Si3Se4 (space group No. 55), uniaxial strain ∥ [010]: +1.6% by DFT-PBEsol (remark: doubtful: it relaxed to a cell whose proportions differ from the given one's by over 8%) -> atomic volume 21 Å³ per atom